Simulation summary

1. Na3Tl3CaCl8 in R-3m, rhombohedral: HSE06 theoretical least direct gap 4.29 eV, theoretical band gap with spin-orbit coupling 3.68 eV, theoretical least direct gap with spin-orbit coupling 4.10 eV
2. Pb2AtBr3 in P3m1, trigonal: r2SCAN+rVV10 theoretical least direct gap 2.14 eV, theoretical band gap with spin-orbit coupling 0.81 eV, theoretical least direct gap with spin-orbit coupling 0.81 eV
3. MnV5O12 in C2: HSE06 theoretical least direct gap 1.04 eV
4. Nd2MgHfO6 in P21/c, monoclinic: HSE06 (remark: 4f levels left out) theoretical least direct gap 6.25 eV
5. Cs3K2TlBr6 in C2/m, monoclinic: r2SCAN+rVV10 theoretical least direct gap 4.17 eV, theoretical band gap with spin-orbit coupling 3.81 eV
6. Cu2ZrTeSeS in C2/m: HSE06 theoretical least direct gap 0.86 eV, theoretical band gap with spin-orbit coupling 0.72 eV, theoretical least direct gap with spin-orbit coupling 0.86 eV
7. KTlCl4 in I41/a, tetragonal: r2SCAN+rVV10 theoretical least direct gap 2.73 eV, theoretical band gap with spin-orbit coupling 2.72 eV
8. lithium oxide (Li2O) in Fm-3m, cubic, at the r2SCAN geometry: DD-RSH-CAM theoretical least direct gap 9.55 eV
9. LaTeF in P63/mmc: HSE06 theoretical least direct gap 1.65 eV, theoretical band gap with spin-orbit coupling 1.35 eV, theoretical least direct gap with spin-orbit coupling 1.35 eV
10. K3AlBi2 in Ibam, orthorhombic: HSE06 theoretical least direct gap 0.91 eV, theoretical band gap with spin-orbit coupling 0.39 eV, theoretical least direct gap with spin-orbit coupling 0.39 eV
11. Ra2YbAmO6 in Fm-3m, cubic: HSE06 theoretical least direct gap 3.08 eV
12. Ag3ZrTeI5 in Cm, monoclinic: HSE06 theoretical least direct gap 2.01 eV, theoretical band gap with spin-orbit coupling 1.72 eV
13. K3Ca2PdO6 in C2/m, monoclinic: HSE06 theoretical least direct gap 0.74 eV
14. ordered GaSn0.5Ge0.5Te in R3m, rhombohedral: HSE06 theoretical least direct gap 0.69 eV, theoretical band gap with spin-orbit coupling 0.58 eV
15. KTlSiSe3 in C2/m, monoclinic: r2SCAN+rVV10 theoretical least direct gap 2.35 eV, theoretical band gap with spin-orbit coupling 1.99 eV
16. silver hexachlororhenate (Ag2ReCl6) in R-3, rhombohedral: HSE06 theoretical least direct gap 2.68 eV